Computed values

Task: estimate the r2SCAN result for RuMoWV (space group F4̄3m, No. 216).
Answer: DOS at EF with SOC 0.83 per eV per atom

Task: estimate the r2SCAN result for ordered Mg₂IrGe₀.₅Si₀.₅ (space group P6̄m2, No. 187).
Answer: DOS at EF with SOC 0.24 per eV per atom